First-principles data

Within r2SCAN, orthorhombic PuRe2SiC (Cmcm) is found to have an energy above hull of 0.0 meV/atom, a cohesive energy of 6.54 eV/atom, a states at Fermi level of 0.62 per eV per atom, an unenhanced Sommerfeld coefficient of 7.35 mJ/(mol K²), a density of 13.88 g/cm³ and a formation energy with spin-orbit coupling of -0.414 eV/atom. Within PBEsol+DMFT, the (110) surface of RhNiCu4 (P4/mmm) (5.4 Å film) is found to have an electronic heat capacity coefficient γ of 49.662 mJ/(mol K²). Within r2SCAN, monoclinic HfTeO5 (C2/c) is found to have an isochoric heat capacity (50 K) of 17.5 J/(mol K), an isochoric heat capacity (100 K) of 51.8 J/(mol K), an isochoric heat capacity (200 K) of 100.8 J/(mol K), an isochoric heat capacity (298 K) of 127.4 J/(mol K), an isochoric heat capacity (600 K) of 158.9 J/(mol K) and an isochoric heat capacity (1000 K) of 168.7 J/(mol K). tetragonal BaLaPd4GeSi3 (P4/mmm) was studied in r²SCAN, harmonic, at constant volume, where its harmonic heat capacity at 298 K by r2SCAN equals 235 J/(mol K). Within r2SCAN, orthorhombic Ba3Pd2Zn9 (Immm) is found to have an energy above hull of 85 meV/atom, a cohesive energy of 2.26 eV/atom, a states at Fermi level of 0.41 per eV per atom, an unenhanced Sommerfeld coefficient of 13.6 mJ/(mol K²) and a density of 6.43 g/cm³. Within PBEsol+DMFT, trigonal VSn2PtSe8 (P3m1) (-1.6% strain applied along the [0001] axis) is found to have an electronic heat capacity coefficient γ of 66.89 mJ/(mol K²). tetragonal Ni15GaSi4 (P4/mmm) was studied in r2SCAN, where its energy above hull equals 0.0 meV/atom, its cohesive energy equals 4.97 eV/atom, its states at Fermi level equals 0.53 per eV per atom, its unenhanced Sommerfeld coefficient equals 25.0 mJ/(mol K²) and its density equals 8.38 g/cm³. In the lab, In (I4/mmm) shows a cohesive energy of 243.3 kJ/mol (enthalpy of atomization at 298 K) and a Sommerfeld coefficient of 1.672 mJ/(mol K²). In the lab, In (distorted ccp, I4/mmm) shows a density of 7.31 g/cm³. Within r2SCAN, orthorhombic In (indium) (Fmmm) is found to have a cohesive energy of 2.40 eV/atom, a states at Fermi level of 0.45 per eV per atom, an unenhanced Sommerfeld coefficient of 1.05 mJ/(mol K²) and a density of 7.14 g/cm³. Within PBEsol+DMFT, tetragonal Fe2RuAl3 (P4/mmm) is found to have an electronic heat capacity coefficient γ of 30.684 mJ/(mol K²). monoclinic La2Ag2Zn3 (C2/m) was studied in r2SCAN, where its energy above hull equals 38 meV/atom, its cohesive energy equals 2.88 eV/atom, its states at Fermi level equals 0.58 per eV per atom, its unenhanced Sommerfeld coefficient equals 9.52 mJ/(mol K²) and its density equals 7.48 g/cm³. Within r2SCAN, rhombohedral Ba7Ru4O15Br2 (R-3m) is found to have an energy above hull of 0.0 meV/atom, a cohesive energy of 5.27 eV/atom, a states at Fermi level of 0.08 per eV per atom, an unenhanced Sommerfeld coefficient of 5.3 mJ/(mol K²) and a density of 5.67 g/cm³. Within PBEsol+DMFT, a (110) slab of tetragonal Ti2TaZn (P4/mmm) (6.8 Å thin film) is found to have an electronic heat capacity coefficient γ of 12.188 mJ/(mol K²). Measurements on Rh5B4 (P63/mmc) find a density of 9.6 g/cm³ (hexagonal, theoretical density). Rh5B4 (P63/mmc) was studied in r2SCAN, where its energy above hull equals 0.0 meV/atom, its cohesive energy equals 6.19 eV/atom, its states at Fermi level equals 0.43 per eV per atom, its unenhanced Sommerfeld coefficient equals 9.09 mJ/(mol K²) and its density equals 9.57 g/cm³. Within r2SCAN, orthorhombic Ca2NiGe3 (Pmm2) is found to have an energy above hull of 43 meV/atom, a cohesive energy of 4.00 eV/atom, a states at Fermi level of 0.38 per eV per atom, an unenhanced Sommerfeld coefficient of 5.34 mJ/(mol K²) and a density of 4.65 g/cm³. cubic K2HfRuO6 (Fm-3m) was studied in PBEsol+DMFT, where its electronic heat capacity coefficient γ equals 34.31 mJ/(mol K²). orthorhombic Ca3Cu4Ge4 (Immm) was studied in r²SCAN+rVV10, harmonic, where its ratio of the lowest phonon gap's upper edge to its lower (1 if there is no gap) by r2SCAN equals 1, its zero-point energy by r2SCAN equals 28.9 meV per atom and its vibrational entropy at 298 K by r2SCAN equals 383 J/(mol K). Within r2SCAN, tetragonal La2YGe2 (P4/mbm) is found to have an energy above hull of 39 meV/atom, a cohesive energy of 4.84 eV/atom, a states at Fermi level of 0.26 per eV per atom, an unenhanced Sommerfeld coefficient of 3.10 mJ/(mol K²) and a density of 6.06 g/cm³. Within PBEsol+DMFT, a (11-20) slab of hexagonal CrMo2CN2 (P-6m2) (4.2 Å thin film) is found to have an electronic heat capacity coefficient γ of 15.594 mJ/(mol K²). Within PBEsol, TaMoIr2 (Cmmm) is found to have a lowest optical phonon at the zone centre (negative if imaginary) of 86.06 cm⁻¹, a mean linear thermal expansion coefficient at 300 K of 6.525 10⁻⁶/K, a mean Grüneisen parameter at 300 K of 2.335, a heat capacity at constant pressure at 300 K of 98.92 J/(mol K) and an entropy at 298.15 K of 143.20 J/(mol K). trigonal YPd2ZnGa2 (P-3m1) was studied in r2SCAN, where its energy above hull equals 57 meV/atom, its cohesive energy equals 3.96 eV/atom, its states at Fermi level equals 0.39 per eV per atom, its unenhanced Sommerfeld coefficient equals 5.46 mJ/(mol K²) and its density equals 7.97 g/cm³. Within r2SCAN, hexagonal Sc4PbC2S (P-6m2) is found to have an energy above hull of 0.0 meV/atom, a cohesive energy of 5.79 eV/atom, a states at Fermi level of 0.19 per eV per atom, an unenhanced Sommerfeld coefficient of 3.60 mJ/(mol K²), a density of 5.38 g/cm³ and a formation energy with spin-orbit coupling of -1.153 eV/atom. Within r2SCAN, cubic RhCuZnIn (F-43m) is found to have an energy above hull of 110 meV/atom, a cohesive energy of 3.54 eV/atom, a states at Fermi level of 0.39 per eV per atom, an unenhanced Sommerfeld coefficient of 3.68 mJ/(mol K²) and a density of 9.74 g/cm³. rhombohedral Sc2AlCo3 (R-3m) was studied in PBEsol+DMFT, where its electronic heat capacity coefficient γ equals 17.874 mJ/(mol K²). Within PBEsol+DMFT, a (101) slab of tetragonal Ta5Fe (P4/mmm) (6.0 Å thin film) is found to have an electronic heat capacity coefficient γ of 18.534 mJ/(mol K²).